Computed values

formula & space group & functional & result \\
\hline
Cu$_2$Au$_3$Sn & Cmmm, #65 & DFT (LDA) & unit cell volume (12 atoms) 189.8 Å³; volume per atom 15.81 Å³ \\
Mo$_7$Ni & P2/m, #10 & EAM (force field) & volume of the conventional unit cell (8 atoms) 122.4 Å³ \\
WTaAl10 & P312 & SG4 & unit-cell volume 186.5 Å³; number of atoms in the cell 12; volume per atom 15.55 Å³ \\
Sr4NiO5 & C2/m & r²SCAN+U & unit cell volume 614.4 Å³; number of atoms in the cell 40; volume per atom 15.36 Å³ \\
La$_2$Rh$_3$Ni & R-3m, #166 & hybrid DFT (HSE06) & volume of the conventional unit cell (hexagonal axes, 18 atoms) 321.2 Å³ \\
Sc$_4$Se$_5$ & I4/mmm, #139 & r²SCAN+rVV10 & conventional cell volume (18 atoms) 402.1 Å³ \\
ordered Mg$_{0.5}$Zn$_{0.5}$SiP$_2$ & C2, #5 & DFT (r2SCAN) & volume of the unit cell (32 atoms) 635.5 Å³ \\
Fe$_2$(PO$_4$)F$_3$ & P2$_1$, #4 & DFT-PBE & cell volume V (20 atoms) 382.8 Å³ \\
NaCuHgSnSe$_4$ & I-4, #82 & DFT (r2SCAN) & volume of the conventional unit cell 438.5 Å³; number of atoms in the cell 16; volume per atom 27.41 Å³ \\
Ca$_2$Al$_7$ & R-3m, #166 & DFT (LDA) & unit cell volume (hexagonal axes) 1045 Å³; number of formula units Z 6 \\
Ti2ZnAl3 & P63/mmc & DFT-PBEsol & unit cell volume 183.4 Å³; number of formula units Z 2 \\
trigonal Li$_2$ZrF$_6$ & - & DFT (r2SCAN) & cell volume 98.55 Å³; number of formula units Z 1 \\